First-principles data

compound; symmetry; system; functional; remark; mean atomic volume [Å³ per atom]
Cs2NaLiTe2; Ibam; -; r2SCAN+rVV10; -; 37.0
Li2Ni5MnO8; Cmcm, no. 63; -; r2SCAN+U; -; 8.9
Ni3CuAl2; P3m1, no. 156; +2.4% isotropic strain within the (11-20) plane; MACE-MPA-0 (machine-learned potential); -; 12.5
RhP3O9; P-1, no. 2; -; DFT-r2SCAN; -; 13.8
Zn4SeS3; R3m; -; DFT-r2SCAN; -; 20.3
Cs2MnCdBr6; P-6m2, no. 187; superlattice, 2/2 stacking; LDA+U; not the ground state; 30.5
CoZn3Te4; P-42m, no. 111; -; PET-OMat-S (machine-learned potential); -; 28.8
Mg2SnO4; Cmc2_1, no. 36; -; rigid-ion Morse (force field); -; 10.8
LaCu2InO4; P-3m1; -; SevenNet-0 (machine-learned potential); -; 16.5
Pd4Cu; I4/m, no. 87; -; DFT-PBEsol; -; 14.0
PbSnMgSe3; P2_1/m, no. 11; -; SevenNet-0 (machine-learned potential); -; 30.1
La3Ga3Al2O12; Ia-3d, no. 230; -; DFT-r2SCAN; -; 12.3